Computed values

FeSiO3 (space group Pbca) | r²SCANh | elastic constant C33: 137 GPa | elastic constant C44: 54.1 GPa | elastic constant C66: 62.2 GPa
HfTiC (space group C2/m) | r2SCAN (remark: metallic, and in good metals electrons carry most of the heat) | bulk over shear modulus: 2.09 | longitudinal sound speed: 5.06 km/s | transverse sound speed: 2.73 km/s | mean sound speed: 3.05 km/s | Debye temperature: 369 K | minimum lattice thermal conductivity: 0.97 W/(m K)
Co₂MoTi (space group I4/mmm), at 10 GPa | PBEsol | volume: 12.0 Å³ per atom
BaCeCl₈Tl₂ (space group Pmmm) | r²SCAN+rVV10 | energy above hull: 62 meV/atom | cohesive energy: 3.91 eV/atom | density: 4.48 g/cm³ | formation energy with spin-orbit coupling: -2.063 eV/atom
ScAl3N4 (space group Cm) | r2SCAN | theoretical band gap: 4.29 eV
CdO₆Rb₂Se₂ (space group R3̄m), F_O defect | r²SCAN with HSE06 band edges | zero phonon line (electron capture at charge +1): 2.94 eV | relaxation energy (electron capture at charge +1): 1.94 eV | mean phonon energy (electron capture at charge +1): 54 meV | lower bound on the Huang Rhys factor (electron capture at charge +1): 35.7 | classical barrier to nonradiative capture (electron capture at charge +1): 0.13 eV | emission peak if radiative (electron capture at charge +1): 1.00 eV
K₂Pa₂PuTe₆ (space group C2/m) | HSE06 | theoretical least direct gap: 0.45 eV
InLaPt₄ (space group Cmmm) | PET-OMat-S (machine-learned potential) (remark: without LO-TO splitting) | top optical phonon: 221 cm⁻¹
MgMo₂O₄ (space group Fd3̄m) | r²SCAN+DMFT at 600 K | magnetic ions' share of the states at the poorer edge of the gap by DMFT, taken as 0 if there is no gap or a wide band sets it: 0.00 %
CrMoO₆W (space group P3̄1c) | r²SCAN+U | bulk modulus: 197 GPa
Ni₃Ge (100) [Pm3̄m]/HfZrO₄ (001) [P1̄] [baddeleyite (001)] | r²SCAN+rVV10 (remark: this method failed a lab check: work of separation) | work of separation: 2.18 J/m²
Ag₅Mg₂Sn (space group Pbam) | r2SCAN | density: 7.97 g/cm³ | energy above competing phases: 25 meV/atom | cohesive energy: 2.73 eV/atom | states at Fermi level: 0.28 per eV per atom
O₈PuSrTe₂ (space group C2/m) | HSE06 | theoretical band gap: 2.97 eV
Eu₃H₁₂Ir₂ (space group P3̄m1) | r2SCAN | energy above hull: 0.0 meV/atom | cohesive energy: 3.53 eV/atom | density: 7.44 g/cm³ | formation energy with spin-orbit coupling: -0.654 eV/atom
chalcopyrite MgP₂Sn | r2SCAN | density: 3.40 g/cm³ | energy above competing phases: -10 meV/atom | cohesive energy: 3.35 eV/atom
Hg₄Mg₃Se₂Te₅ (space group R3m) | r2SCAN | energy of formation: -0.61 eV per atom